1. K2PdAs2 (Cmcm), (100) face, As termination above K2Pd: r2SCAN+rVV10 surface energy per unit area 0.48 J m-2
2. NaRaP (P-62m), (10-10) face: r²SCAN (remark: may be polar) surface energy per unit area 0.59 J m-2
3. Sr4Zn3Si5 (P-6m2), (10-14) face: r²SCAN surface energy per unit area 0.85 J m-2
4. Si4C (R-3m), (11-20) face, d_slab = 5.2 Å: PET-OMAD-S (machine-learned potential) surface energy per unit area 1.13 J m-2
5. Nb5Ge4 (Pnma), (111) face: PBEsol surface energy per unit area 1.75 J m-2
6. Zr5GaSn2 (I4/mcm), (101) surface, 12.2 Å film: r²SCAN surface energy per unit area 1.66 J m-2
7. Y2FeIr5B2 (P4/mbm), (101) face: r²SCAN surface energy per unit area 2.12 J m-2
8. Sn3As4 (P-43m), (411) face: r2SCAN+rVV10 (remark: may be polar) surface energy per unit area 0.74 J m-2
9. Tm5Sb2 (Cmcm), (131) surface: r2SCAN+rVV10 surface energy per unit area 1.21 J m-2
10. Ca2RhIn3 (P63/mmc), (10-10) face, d_slab = 5.1 Å: PET-OMat-S (machine-learned potential) surface energy per unit area 0.63 J m-2
11. YCu2As2 (P-3m1), (11-20) face, d_slab = 6.0 Å: r²SCAN surface energy per unit area 1.04 J m-2
12. CdZnS2 (P-4m2), (100) face, d_slab = 9.8 Å: r2SCAN+SOC (remark: doubtful: it includes the strain energy of another functional's geometry) surface energy per unit area 0.49 J m-2